DFT results

formula & space group & method & result \\
\hline
tetragonal In$_{2}$Sc$_{3}$Ga$_{2}$P$_{7}$ & I4mm & PBEsol & unit cell volume (Z = 2) 520.6 Å³; volume per atom 18.59 Å³ \\
monoclinic MgSnO$_{3}$ & P2$_{1}$/m & MACE-MPA-0 (machine-learned potential) & unit-cell volume (10 atoms) 135.6 Å³ \\
tetragonal K$_{2}$MnBr$_{6}$ & I4/m & r2SCAN+U+rVV10 & unit cell volume 524.3 Å³; number of atoms in the cell 18 \\
Mg4La4N4S3O & Cm & MACE-MPA-0 (machine-learned potential) & cell volume V 623.8 Å³; number of atoms in the cell 32 \\
TaPd2Se4 & Pnma & r2SCAN+rVV10 & cell volume (Z = 8) 1198 Å³ \\
rhombohedral CrNbCN & R3m & PBEsol & volume of the conventional unit cell (hexagonal axes) 116.6 Å³; number of formula units Z 3 \\
Pd7Cu4Ga & P-3m1 & r2SCAN+rVV10 & unit cell volume (Z = 1) 162.5 Å³ \\
rhombohedral BaCeO$_{3}$ & R$\bar{3}$c & r2SCAN & unit cell volume (hexagonal axes, Z = 6) 514.3 Å³ \\
SrGeN & P4/nmm & r2SCAN & volume of the conventional unit cell (6 atoms) 111.6 Å³ \\
monoclinic Cu$_{8}$TiGe$_{7}$O$_{8}$N$_{8}$ & Cm & r2SCANh & volume of the conventional unit cell 858.2 Å³; number of atoms in the cell 64 \\
tetragonal BaAg$_{2}$O$_{4}$ & I4$_{1}$/a & r2SCAN+U & unit cell volume 422.8 Å³; number of formula units Z 4 \\
YFe2BeSi & I4mm & r2SCAN & volume of the conventional unit cell (10 atoms) 145.5 Å³ \\
orthorhombic BaCd$_{2}$S$_{3}$ & Cmmm & PET-MAD-S 1.6 (machine-learned potential) & cell volume 333.1 Å³; number of atoms in the cell 12; volume per atom 27.76 Å³ \\
monoclinic BaP$_{2}$ & C2/c & r2SCAN+rVV10 & volume of the conventional unit cell (12 atoms) 333.5 Å³ \\
monoclinic HfVO$_{4}$ & Pc & PBEsol & cell volume V 124.5 Å³; number of formula units Z 2 \\
rhombohedral PtAl & R$\bar{3}$m & PBEsol & unit cell volume (hexagonal axes, 6 atoms) 88.01 Å³ \\
tetragonal BaCu$_{2}$O$_{2}$ & I4$_{1}$/amd & MACE-MPA-0 (machine-learned potential) & unit cell volume (Z = 4) 337.6 Å³; volume per atom 16.88 Å³ \\
cubic Sr$_{4}$Se$_{3}$S & Pm$\bar{3}$m & r2SCAN+rVV10 & conventional cell volume (8 atoms) 237.0 Å³ \\
monoclinic TiSi$_{3}$O$_{8}$ & C2/m & PBEsol & conventional cell volume (Z = 2) 202.9 Å³ \\
Ti6ZnAl & Pm-3 & PBEsol & unit cell volume 126.6 Å³; number of atoms in the cell 8; volume per atom 15.83 Å³ \\
HfTaGe & I4/mmm & PET-OMat-S (machine-learned potential) & unit cell volume 220.9 Å³; number of atoms in the cell 12 \\
Nd2Mo2O7 & I41/a & r2SCAN+U & volume of the unit cell 582.6 Å³; number of formula units Z 4; volume per atom 13.24 Å³ \\
orthorhombic Ra$_{2}$PdO$_{3}$ & Immm & PET-MAD-S 1.6 (machine-learned potential) & volume of the unit cell (Z = 2) 223.7 Å³; volume per atom 18.64 Å³ \\
Gd2O2Te & I4/mmm & MACE-MPA-0+D3(BJ) (machine-learned potential) & cell volume 193.3 Å³; number of atoms in the cell 10 \\